Calculated properties

| Compound | Space group | Case | Functional | Result |
|---|---|---|---|---|
| Ga₅N₃As₂ | R3m | - | MACE-MPA-0 (machine-learned potential) | lowest zone-centre optic mode frequency (negative when imaginary) 38.28 cm-1 |
| Zn3Si5 | R-3m | - | DFT-PBEsol | lowest zone-centre optic mode frequency (negative when imaginary) -90.03 cm-1 |
| CaZn3Se4 | P-43m | - | DFT-PBEsol | lowest zone-centre optic mode frequency (negative when imaginary) 45.14 cm-1; direction-averaged lattice contribution to the thermal conductivity at room temperature 2.967 W/(m K); average κL at room temperature (isotopically pure) 3.022 W/(m K) |
| KNa₂BiBr₆ | R3 | (0001) plane strained biaxially by +0.8% | MACE-MPA-0 (machine-learned potential) | lowest zone-centre optic mode frequency (negative when imaginary) 40.62 cm-1 |